First-principles data

## ZrGeC₂ in P3m1, no. 156
SCAN+rVV10 results
remark: doubtful
hole conductivity effective mass (directional harmonic mean): 0.939 m0

## RbMgBi in P4/nmm, no. 129
r²SCAN results
remark: doubtful
hole conductivity effective mass (directional harmonic mean): 0.445 m0

## MgCdZn₂Se₄ in Pmm2, no. 25
DFT-LDA results
hole conductivity effective mass (directional harmonic mean): 0.257 m0

## SrLaF₅ in C2/c, no. 15
GGA-PBEsol results
remark: doubtful
hole conductivity effective mass (directional harmonic mean): 2.381 m0